Calculated properties

cubic CuPdYMg (F-43m, #216) by DFT-LDA => elastic stiffness coefficient c44 22.94 GPa, ν (Hill average) 0.387, longitudinal sound speed in the polycrystalline material 4.389 km s⁻¹, transverse wave speed cT in a polycrystalline solid 1.885 km s⁻¹, elastic Debye temperature θD 244.4 K
monoclinic TaAcO4 (P21/c, #14), temperature: 600 by Boltzmann equation in r2SCAN => mean phonon thermal conductivity at 600 K calculated with the r2SCAN functional 1.05 W/m-K, lattice thermal conductivity along the least conductive direction at 600 K (BTE, r2SCAN) 0.91 W/m-K, κph anisotropy ratio (max/min, 600 K, r2SCAN-BTE) 1.25, mean phonon Γ/ω at 600 K (r2SCAN BTE) 7.70 %, Wigner coherence term as a fraction of the total lattice thermal conductivity at 600 K (r2SCAN, Boltzmann transport) 68.00 %
Sr2NiPt2 (Immm) by r2SCAN meta-GGA => incompressibility 82 GPa
TiMoGa6 (P4/mmm) by r2SCAN meta-GGA => CIELAB lightness L* 78, a* -1, colour coordinate b* -1, C* (CIELAB color) 1
tetragonal Tl6SeI4 (P4/mnc, #128) by DFT (PBE) => ΔEf -0.60 eV atom⁻¹ [expt.: formation enthalpy = -609.7 kJ/mol, or -0.5745 eV/atom (298 K, EMF)]
KAlGeSe3 (P21/m) by r2SCAN+rVV10 => Vzz at the K nucleus -1.66 ×10²¹ V/m², K quadrupolar asymmetry parameter ηQ 0.23, magnitude of CQ(K) 2.42 MHz, max. NQR freq. (K) 1.22 MHz, Vzz at the Al nucleus 0.28 ×10²¹ V/m², Al quadrupolar asymmetry parameter ηQ 0.58
monoclinic Rh3CaO6 (P21/m, #11) by HSE06 hybrid DFT => largest absolute integrated magnetization in any O atomic sphere 0.34 Bohr magnetons, largest absolute integrated magnetization in any Rh atomic sphere 0.28 Bohr magnetons
tetragonal ordered Ge0.2Si0.8 (I-4m2, #119), at 1 GPa by MS1 => computed VBM–CBM gap 1.04 eV [expt.: Ge0.2Si0.8 (alloy, amorphous): optical gap = 1.62 eV (film, hydrogenated (a-Si1-xGex:H), glow discharge)]
Pb3GeTe4 (Pm-3m) by r2SCAN+rVV10 => ρ_calc 7.70 g cm⁻³, energy above the convex hull of competing phases 64 meV/atom, cohesive energy of the solid 3.24 eV atom⁻¹
hexagonal SnTi2 (P63/mmc, #194) by r2SCAN meta-GGA => reflectance (λ = 450 nm) 45 %, reflectance (λ = 550 nm) 52 %, reflectance (λ = 633 nm) 52 %, reflectance (λ = 650 nm) 50 %
Pd2TiIn (Fm-3m) by r2SCAN meta-GGA => plasma frequency 3.96 eV, rms band velocity at the Fermi level 3.40 ×10⁵ m/s, ρ0λ product 11.4 ×10⁻¹⁶ Ω m²
Pd5Ag2Au2 (P-1) by r2SCAN meta-GGA => elastic constant C11 233 GPa, elastic constant C12 111 GPa, elastic constant C13 127 GPa, elastic constant C22 242 GPa, elastic constant C23 120 GPa, elastic constant C33 220 GPa
rhombohedral ordered K0.5Li0.5HgBr3 (R-3, #148) by HSE06 hybrid DFT => computed Eg^dir 3.49 eV, computed SOC-corrected band gap 3.36 eV, computed minimum vertical band gap in the presence of SOC 3.36 eV
rhombohedral Sn2In3Sr3GeH3 (R3, #146) by r2SCAN meta-GGA => average electron effective mass 0.26 m₀
trigonal NpCdBiO6 (P-31c, #163) by r2SCAN shifted to the HSE06 gap + SOC => computed onset energy in excess of the band gap Eg 0.01 eV, direct absorption onset at α = 10 μm⁻¹ 2.94 eV, direct absorption coefficient at 589 nm 6.1 per μm, ideal PCE at 0.5 μm absorber thickness (direct transitions only) 25.4 %
trigonal YGdCs2Te4 (P-3m1, #164) by r2SCAN+rVV10 => Vzz at the Cs nucleus -10.8 ×10²¹ V/m², Cs quadrupolar asymmetry parameter ηQ 0.00, magnitude of CQ(Cs) 0.895 MHz, max. NQR freq. (Cs) 0.192 MHz, Vzz at the Gd nucleus 0.77 ×10²¹ V/m², Gd quadrupolar asymmetry parameter ηQ 0.05